First-principles data

* K$_2$Zn$_3$SiAs$_4$ (space group C222, #21): r²SCAN+rVV10 density ρ 4.39 g/cm³, E$_{compound}$ − E$_{competing}$ phases 25 meV/atom, atomization energy per atom 2.83 eV per atom
* 2H β-GaSe, Co-for-Se substitution (CoSe), 1 of 16 replaced: rVV10 substitution energy E$_{sub}$ 3.66 eV